rhombohedral Hg₂AsI (R3m, no. 160) was studied in PBE+D3(BJ), where its cell volume (hexagonal axes, 12 atoms) equals 405.9 Å³.
HfNF (C2221) was studied in r²SCAN, where its volume of the conventional unit cell (12 atoms) equals 156.8 Å³ and its volume per atom equals 13.07 Å³.
Within r²SCAN, SrCaS6 (P-4) is found to have a unit-cell volume of 172.4 Å³, a number of formula units Z of 1 and a volume per atom of 21.55 Å³.
tetragonal HfCdGa₂ (P4/mmm, no. 123) was studied in HSE06, where its unit-cell volume equals 72.60 Å³, its number of formula units Z equals 1 and its volume per atom equals 18.15 Å³.
Within r²SCAN+rVV10, trigonal Na₃SeS₂ (P321, no. 150) is found to have a volume of the unit cell of 274.7 Å³, a number of atoms in the cell of 12 and a volume per atom of 22.89 Å³.
Within PET-OMat-S+D3(BJ) (machine-learned potential), monoclinic CsRbK₂Br₄ (P2/m, no. 10) is found to have a volume of the unit cell of 318.3 Å³, a number of atoms in the cell of 8 and a volume per atom of 39.79 Å³.
Within PET-OMat-S (machine-learned potential), PtPd2Al (P4/mmm) is found to have a unit cell volume of 59.62 Å³ and a number of atoms in the cell of 4.
Within HSE06, MgZnTeSe (P3m1) is found to have a volume of the conventional unit cell of 333.4 Å³, a number of atoms in the cell of 12 and a volume per atom of 27.78 Å³.